First-principles data

B3 Ga4 N7 in R3m by DFT-PBEsol => cell volume V (hexagonal axes) 377.0 Å³, number of formula units Z 3, volume per atom 8.977 Å³
ZrGe2SiO8 in Imm2 by SevenNet-l3i5+D3(BJ) (machine-learned potential) => cell volume V 481.0 Å³, number of atoms in the cell 48
TbFe4B in P6/mmm by DFT-r2SCAN => cell volume V (12 atoms) 157.4 Å³
Al4 Ni2 Pt1 W1 in R3m by DFT-HSE06 => cell volume V (hexagonal axes) 318.9 Å³, number of formula units Z 3
Ca1 Cu2 Ga1 in R-3m by DFT-PBEsol => cell volume V (hexagonal axes) 222.0 Å³, number of atoms in the cell 12, volume per atom 18.50 Å³
Ag1 Al1 Ti2 in P4/mmm by DFT-r2SCAN => cell volume V (4 atoms) 65.44 Å³, volume per atom 16.36 Å³
Bi1 Rh1 S1 in P2_13 by r2SCAN+D4 => cell volume V (12 atoms) 233.6 Å³, volume per atom 19.47 Å³
Na1 O6 Sc1 Sn1 Ti1 in R3 by MACE-MPA-0 (machine-learned potential) => cell volume V (hexagonal axes) 355.3 Å³, number of atoms in the cell 30
ferrite (Fe) by DFT-PBEsol => cell volume V (2 atoms) 21.85 Å³, volume per atom 10.92 Å³
As1 Li1 Ni1 O4 in Imma by r2SCAN+U => cell volume V (Z = 4) 269.9 Å³, volume per atom 9.640 Å³
C1 Pt3 in P2_1/m by DFT-r2SCAN => cell volume V 1110 Å³, number of atoms in the cell 80
F6 Rb3 Sm1 in P2_1/c by r2SCAN+rVV10 => cell volume V (Z = 2) 419.8 Å³